{"compound": "Fm-3m TiC(100) on P63cm YInO3(10-10)", "method": "r²SCAN+rVV10", "minimum atom–atom distance between film and substrate [Å]": 1.99, "interfacial dipole shift [eV]": 0.76}
{"compound": "VP₄ (vanadium tetraphosphide)", "space_group": "C2/m", "system": "(001) slab, 14.6 Å thick film", "method": "LDA", "D(E) averaged from about 0.2 eV below to about 0.2 eV above EF [states/eV per atom]": 0.350}
{"compound": "La₂PBr₂", "space_group": "P3̄m1", "method": "r²SCAN+rVV10", "intraband plasma frequency [eV]": 2.88, "RMS Fermi velocity [×10⁵ m/s]": 5.56, "product of resistivity and mean free path [×10⁻¹⁶ Ω m²]": 33.2, "minimum unscreened plasma frequency [eV]": 0.48, "largest principal plasma frequency [eV]": 3.51, "resistivity–mean free path product along the best axis [×10⁻¹⁶ Ω m²]": 22.4}
{"compound": "film of PrOBr(001) [P4/nmm] on CrN(100) [Fm3̄m]", "method": "r²SCAN+rVV10", "W_sep [J/m2]": 0.47, "minimum atom–atom distance between film and substrate [Å]": 2.90, "interfacial dipole shift [eV]": -0.49}
{"compound": "NpCCl", "space_group": "C2/m", "method": "r²SCAN+rVV10 shifted to the HSE06 gap", "calculated offset of the absorption onset above the band gap [eV]": 0.07, "optical absorption edge at 10 μm⁻¹ (direct transitions only) [eV]": 0.69, "α_direct at λ = 589 nm [per μm]": 46, "ideal PCE at 0.5 μm absorber thickness (direct transitions only) [%]": 11.9}
{"compound": "Ni5CuGe2", "space_group": "Pbam", "method": "r2SCAN", "atomic volume [A^3/atom]": 11.2}
{"compound": "Rb₃Cr(OH)₆", "space_group": "R3̄c", "method": "r²SCAN+U shifted to the HSE06 gap", "refractive index for 589 nm light polarised normal to the c axis": 1.61, "index of refraction for c-polarized light (589 nm)": 1.65}
{"compound": "Fr₂PdP₂", "space_group": "Cmcm", "method": "r²SCAN+rVV10", "enthalpy of formation [eV atom⁻¹]": -0.61}
{"compound": "Ta₂Ge(111) surface", "space_group": "I4/mcm", "method": "r2SCAN", "surface energy per unit area [J/m2]": 2.16}
{"compound": "amorphous Al₀.₆₆Hf₀.₂₄Y₀.₁O₁.₆₂", "method": "r²SCAN+rVV10", "remark": "a learned potential made the glass", "mass density ρm [g/cm3]": 5.169, "Young's modulus E [GPa]": 137.090, "mean cationic coordination number ⟨CN⟩": 5.179, "mean bond distance [Å]": 1.957, "per-atom formation energy [eV atom⁻¹]": -3.412}
{"compound": "Ti₅NiIr₄", "space_group": "P4/mmm", "method": "r2SCAN", "enthalpy of formation [eV atom⁻¹]": -0.81}
{"compound": "FeV₃(PO₄)₆", "space_group": "R3", "method": "r²SCAN+U", "atomic volume [A^3/atom]": 12.6}
{"compound": "Rb₂Ni₂CoS₄", "space_group": "Fmmm", "method": "r2SCAN", "sulfur electric field gradient (Vzz) [×10²¹ V/m²]": 3.31, "EFG asymmetry (S)": 0.94, "abs(CQ) for S [MHz]": 5.56, "max. NQR freq. (S) [MHz]": 3.16}
{"compound": "MgPd₁₅Bi₄", "space_group": "P4/mmm", "method": "r2SCAN", "unscreened Drude plasma energy [eV]": 2.79, "minimum principal-axis bare plasma energy ħω_p,min [eV]": 2.06, "plasmonic figure of merit −ε′/ε″ at 633 nm": 0.15, "solar absorptivity of the opaque material [%]": 37, "VLT (10 nm film) [%]": 14, "energy width ΔE of the hyperbolic window [eV]": 0.00}
{"compound": "Ag₃Bi₃ZrS₈", "space_group": "R3̄m", "method": "r2SCAN", "Pugh ratio (K/G)": 3.11, "longitudinal wave speed cL [km/s]": 3.69, "S-wave velocity VS [km/s]": 1.75, "Debye sound velocity vD [km/s]": 1.97, "T_Debye [K]": 206, "minimum lattice thermal conductivity κ_min [W/mK]": 0.49}
{"compound": "Rh₂B(112) surface", "space_group": "Pnma", "system": "outermost layer B, subsurface B and Rh", "method": "r2SCAN", "half the trace of the surface stress tensor (tensile positive) [N/m]": 2.2}
{"compound": "MnPt₃O₈", "space_group": "R3̄m", "method": "HSE06", "magnetic moment per atom [μB per atom]": 0.25}
{"compound": "HoYCr₂O₈", "space_group": "F222", "method": "r²SCAN+U", "a-axis hole mass mh,a [m₀]": 2.9, "hole effective mass along the b axis [m₀]": 9.9, "effective mass of holes in the c direction [m₀]": 10}
{"compound": "SrLaAlO₄ (SLAO)", "space_group": "I4mm", "method": "HSE06", "calculated energy band gap [eV]": 4.56}
{"compound": "Ba2ZrPbO6", "space_group": "Fm-3m", "method": "PBEsol", "average high-frequency dielectric constant": 5.216, "long-wavelength index of refraction (isotropic average)": 2.284, "birefringence Δn (ne − no)": 0.000}
{"compound": "SrRh2IrGa4", "space_group": "R-3m", "method": "r2SCAN", "atomic volume [A^3/atom]": 17.9}
{"compound": "ZrPd2Si2", "space_group": "I4/mmm", "method": "r2SCAN", "plasma frequency ωp [eV]": 5.5, "rms electron speed at EF [×10⁶ m/s]": 0.63, "spin-summed density of states at the Fermi energy [per eV per atom]": 0.46, "electron–phonon coupling constant λ": 0.53, "transport e-ph coupling strength (λtr)": 0.57, "phonon energy ħω where cumulative λtr(ω) reaches λtr/2 [meV]": 14}
{"compound": "Ce₂Zn₅Sn", "space_group": "Cmcm", "method": "r2SCAN", "unscreened Drude plasma energy [eV]": 2.37, "minimum principal-axis bare plasma energy ħω_p,min [eV]": 1.52, "lowest bulk plasmon energy [eV]": 13.07, "plasmonic figure of merit −ε′/ε″ at 633 nm": 0.09, "solar absorptivity of the opaque material [%]": 45, "VLT (10 nm film) [%]": 26}
{"compound": "Ba3Bi2", "space_group": "R-3c", "method": "r²SCAN+rVV10", "distance to the convex hull [meV atom⁻¹]": 108, "atomization energy per atom [eV atom⁻¹]": 3.42, "mass per unit volume [g/cm3]": 5.18, "formation energy E_f calculated with spin–orbit coupling (SOC) [eV atom⁻¹]": -1.060}